At the PET-OMAD-S (machine-learned potential) level, GeN4SiZr [I212121] shows a unit-cell volume (28 atoms) of 310.1 Å³ and a volume per atom of 11.07 Å³. At the revPBE level, BiScN2 [C2/m] shows a unit cell volume (16 atoms) of 233.6 Å³ and a volume per atom of 14.60 Å³.